DFT results

CRhTi$_2$ (R$\bar{3}$m) by r²SCAN => E$_{hull}$ 116 meV per atom, atomisation energy per atom 6.41 eV per atom, DOS at the Fermi level 0.59 per eV per atom, band value of the electronic specific heat coefficient 5.56 mJ/(mol K²), crystal density 6.90 g/cm^3
B1 yttrium bismuthide (YBi) by r2SCAN+rVV10 => E$_{hull}$ 0.0 meV per atom, atomisation energy per atom 4.59 eV per atom, DOS at the Fermi level 0.11 per eV per atom, band value of the electronic specific heat coefficient 0.54 mJ/(mol K²), crystal density 7.94 g/cm^3, DFT+SOC formation energy -1.123 eV per atom; vs observed: formation enthalpy = -44 kcal/mol (NaCl type)
BiInY$_2$ (Cmcm) by r2SCAN+rVV10 => E$_{hull}$ 23 meV per atom, atomisation energy per atom 4.34 eV per atom, DOS at the Fermi level 0.48 per eV per atom, band value of the electronic specific heat coefficient 4.56 mJ/(mol K²), crystal density 7.01 g/cm^3, DFT+SOC formation energy -0.859 eV per atom
ordered Ag$_2$Se$_{0.5}$S$_{0.5}$ (Imma) by r²SCAN => E$_{hull}$ 48 meV per atom, atomisation energy per atom 2.91 eV per atom, DOS at the Fermi level 0.02 per eV per atom, band value of the electronic specific heat coefficient 0.15 mJ/(mol K²), crystal density 7.24 g/cm^3; vs observed: Ag2Se0.5S0.5 (aguilarite, P21/c): density = 7.6 g/cm³
B$_4$OsTm (Pbam) by r²SCAN (remark: 4f levels left out) => E$_{hull}$ 0.0 meV per atom, DOS at the Fermi level 0.13 per eV per atom, band value of the electronic specific heat coefficient 1.92 mJ/(mol K²), crystal density 11.17 g/cm^3, DFT+SOC formation energy -0.664 eV per atom
Fe$_3$H$_8$O$_8$P$_2$ (P$\bar{1}$) by r2SCAN+rVV10 => E$_{hull}$ 85 meV per atom, atomisation energy per atom 4.22 eV per atom, DOS at the Fermi level 0.16 per eV per atom, band value of the electronic specific heat coefficient 7.8 mJ/(mol K²), crystal density 3.25 g/cm^3
AlCCrFe$_2$ (P4/mmm) by r²SCAN => E$_{hull}$ 124 meV per atom, atomisation energy per atom 4.82 eV per atom, DOS at the Fermi level 0.49 per eV per atom, band value of the electronic specific heat coefficient 5.80 mJ/(mol K²), crystal density 6.01 g/cm^3
Cu$_3$Mg$_2$Zn (P6$_3$/mmc) by r²SCAN => E$_{hull}$ 0.0 meV per atom, atomisation energy per atom 2.94 eV per atom, DOS at the Fermi level 0.34 per eV per atom, band value of the electronic specific heat coefficient 4.86 mJ/(mol K²), crystal density 5.86 g/cm^3
Al$_3$SiY$_2$ (Pmm2) by r²SCAN => E$_{hull}$ 44 meV per atom, atomisation energy per atom 4.53 eV per atom, DOS at the Fermi level 0.37 per eV per atom, band value of the electronic specific heat coefficient 5.22 mJ/(mol K²), crystal density 3.77 g/cm^3
CuIrZr$_4$ (Cmmm) by r²SCAN => E$_{hull}$ 25 meV per atom, atomisation energy per atom 6.05 eV per atom, DOS at the Fermi level 0.44 per eV per atom, band value of the electronic specific heat coefficient 6.24 mJ/(mol K²), crystal density 8.89 g/cm^3, DFT+SOC formation energy -0.419 eV per atom
Ba$_2$In$_3$Pd$_4$Zn (P$\bar{4}$m2) by r²SCAN => E$_{hull}$ 50 meV per atom, atomisation energy per atom 3.55 eV per atom, DOS at the Fermi level 0.54 per eV per atom, band value of the electronic specific heat coefficient 12.8 mJ/(mol K²), crystal density 7.69 g/cm^3
YPd4Ag (F-43m) by r²SCAN => E$_{hull}$ 56 meV per atom, atomisation energy per atom 4.46 eV per atom, DOS at the Fermi level 0.76 per eV per atom, band value of the electronic specific heat coefficient 10.74 mJ/(mol K²), crystal density 9.86 g/cm^3
Ir$_4$MoRh (Cmmm) by r²SCAN => E$_{hull}$ 41 meV per atom, atomisation energy per atom 6.80 eV per atom, DOS at the Fermi level 0.64 per eV per atom, band value of the electronic specific heat coefficient 9.06 mJ/(mol K²), crystal density 18.76 g/cm^3, DFT+SOC formation energy -0.209 eV per atom
EuSi (Cmcm) by r²SCAN => E$_{hull}$ 0.0 meV per atom, atomisation energy per atom 4.10 eV per atom, DOS at the Fermi level 0.82 per eV per atom, band value of the electronic specific heat coefficient 3.88 mJ/(mol K²), crystal density 5.99 g/cm^3; vs observed: density = 5.693 g/cm³ (X-ray)
Pd$_4$Y$_3$Zn$_4$ (Immm) by r²SCAN => E$_{hull}$ 31 meV per atom, atomisation energy per atom 3.87 eV per atom, DOS at the Fermi level 0.43 per eV per atom, band value of the electronic specific heat coefficient 11.1 mJ/(mol K²), crystal density 7.67 g/cm^3
Mn3Pt12Al (P4/mmm) by r²SCAN => E$_{hull}$ 5 meV per atom, atomisation energy per atom 5.65 eV per atom, DOS at the Fermi level 0.73 per eV per atom, band value of the electronic specific heat coefficient 27.7 mJ/(mol K²), crystal density 17.66 g/cm^3, DFT+SOC formation energy -0.541 eV per atom
AgCa$_4$Cd$_3$ (R$\bar{3}$m) by r²SCAN => E$_{hull}$ 15 meV per atom, atomisation energy per atom 2.14 eV per atom, DOS at the Fermi level 0.49 per eV per atom, band value of the electronic specific heat coefficient 9.28 mJ/(mol K²), crystal density 4.64 g/cm^3
Sc2PtAl8 (P4/mmm) by r²SCAN => E$_{hull}$ 24 meV per atom, atomisation energy per atom 4.46 eV per atom, DOS at the Fermi level 0.29 per eV per atom, band value of the electronic specific heat coefficient 7.6 mJ/(mol K²), crystal density 4.40 g/cm^3, DFT+SOC formation energy -0.601 eV per atom
GeMnRu$_2$ (P4/mmm) by r²SCAN => E$_{hull}$ 49 meV per atom, atomisation energy per atom 5.23 eV per atom, DOS at the Fermi level 0.38 per eV per atom, band value of the electronic specific heat coefficient 3.64 mJ/(mol K²), crystal density 10.27 g/cm^3
Ag$_7$Al$_5$Ba (Imm2) by r²SCAN => E$_{hull}$ 33 meV per atom, atomisation energy per atom 3.22 eV per atom, DOS at the Fermi level 0.27 per eV per atom, band value of the electronic specific heat coefficient 8.3 mJ/(mol K²), crystal density 7.02 g/cm^3
Cu$_2$NiPd$_5$ (Pbam) by r²SCAN => E$_{hull}$ 18 meV per atom, atomisation energy per atom 4.17 eV per atom, DOS at the Fermi level 0.65 per eV per atom, band value of the electronic specific heat coefficient 12.16 mJ/(mol K²), crystal density 10.88 g/cm^3
Fe$_3$Rh$_4$Si (I4/mmm) by r²SCAN => E$_{hull}$ 19 meV per atom, atomisation energy per atom 5.46 eV per atom, DOS at the Fermi level 0.48 per eV per atom, band value of the electronic specific heat coefficient 9.04 mJ/(mol K²), crystal density 9.58 g/cm^3
CoFe$_2$Mn (I4/mmm) by r²SCAN => E$_{hull}$ 195 meV per atom, atomisation energy per atom 4.28 eV per atom, DOS at the Fermi level 0.53 per eV per atom, band value of the electronic specific heat coefficient 4.96 mJ/(mol K²), crystal density 7.98 g/cm^3
O$_8$SrV$_4$ (C2/m) by r²SCAN => E$_{hull}$ 83 meV per atom, atomisation energy per atom 6.06 eV per atom, DOS at the Fermi level 0.12 per eV per atom, band value of the electronic specific heat coefficient 3.6 mJ/(mol K²), crystal density 4.01 g/cm^3